r2SCAN+rVV10 gives WO2F2 (Cmcm) a nearest-neighbour W–O distance of 1.75 Å and a nearest-neighbour W–F distance of 1.86 Å.